- Ca4As7P (Cm): r2SCAN+rVV10 (remark: doubtful: it includes the strain energy of another functional's geometry) ΔH_mix relative to CaAs2 (P21/m) and CaP2 (P21/m) 6.270 meV/atom